Calculated properties

## K4HI3 (space group Pm-3m, #221)
DFT (LDA) results
cell volume V: 298.7 Å³
number of atoms in the cell: 8

## intermetallic Cu2RhNiAl4 (space group Pmm2, #25)
DFT-PBEsol results
cell volume V: 101.7 Å³
number of formula units Z: 1

## RbNa2CuO2 (space group I4/mmm)
DFT-PBEsol results
cell volume V (Z = 2): 201.6 Å³

## Sc4SbTe4 (space group C2/m, #12)
DFT-r2SCAN results
cell volume V: 504.4 Å³
number of formula units Z: 2

## Lu2Te3 (space group Fddd)
r2SCAN+rVV10 results
cell volume V (Z = 16): 2601 Å³
volume per atom: 32.51 Å³

## lithium gold chloride LiAuCl2 (space group R-3m, #166)
SevenNet-0 (machine-learned potential) results
cell volume V (hexagonal axes): 234.9 Å³
number of formula units Z: 3

## gadolinium yttrium oxide GdYO2 (space group R3m, #160)
DFT-PBE results
cell volume V (hexagonal axes, 12 atoms): 228.3 Å³

## hafnium silicate (space group Cmmm, #65)
DFT-PBEsol results
cell volume V: 121.8 Å³
number of atoms in the cell: 12

## Rb (space group Fddd)
MACE-MPA-0 (machine-learned potential) results
remark: doubtful: it relaxed to a cell whose proportions differ from the given one's by over 8%
cell volume V (16 atoms): 1552 Å³

## purple plague (AuAl2)
DFT-PBE results
cell volume V (12 atoms): 223.5 Å³

## Hf2GeSiO8 (space group I-4, #82)
MACE-MPA-0 (machine-learned potential) results
cell volume V: 246.1 Å³
number of formula units Z: 2

## barium copper scandium oxide Ba2CuScO4 (space group P4/mmm, #123)
DFT-r2SCAN results
cell volume V (Z = 1): 135.8 Å³
volume per atom: 16.98 Å³

## lithium cobalt oxide Li3Co2O5 (space group P-1, #2)
r2SCAN+U results
cell volume V (20 atoms): 159.0 Å³
volume per atom: 7.950 Å³

## intermetallic LaPtBe12 (space group Fm-3c, #226)
r2SCAN+rVV10 results
cell volume V: 1240 Å³
number of formula units Z: 8
volume per atom: 11.07 Å³

## copper zirconium sulfide Cu2ZrS3 (space group C2/m, #12)
SevenNet-l3i5 (machine-learned potential) results
cell volume V: 452.7 Å³
number of atoms in the cell: 24

## intermetallic NbW (space group Cmmm, #65)
LAK results
cell volume V: 69.82 Å³
number of atoms in the cell: 4

## USbP (space group P4/nmm, #129)
r2SCAN+rVV10 results
cell volume V (Z = 2): 139.8 Å³
volume per atom: 23.30 Å³

## Ni2Cu3Au4 (space group C2/m)
DFT-r2SCAN results
cell volume V: 251.1 Å³
number of formula units Z: 2

## strontium hafnium lead oxide Sr2HfPbO6 (space group Fm-3m, #225)
MACE-MPA-0 (machine-learned potential) results
cell volume V (40 atoms): 594.6 Å³
volume per atom: 14.86 Å³

## Ga4TeSeS2 (space group Fmm2)
DFT-r2SCAN results
cell volume V: 788.1 Å³
number of formula units Z: 4

## scandium indium nitride ScInN2 (space group P4/mmm, #123)
DFT-PBEsol results
cell volume V (4 atoms): 47.61 Å³

## Y6As5S (space group C2/m, #12)
DFT-PBEsol results
cell volume V (24 atoms): 556.6 Å³

## hafnium titanium boride Hf3TiB4 (space group Cmmm, #65)
AM05 results
cell volume V: 209.8 Å³
number of formula units Z: 2

## Cd2BiSbO6 (space group R-3)
HISS results
cell volume V (hexagonal axes): 402.8 Å³
number of formula units Z: 3
volume per atom: 13.43 Å³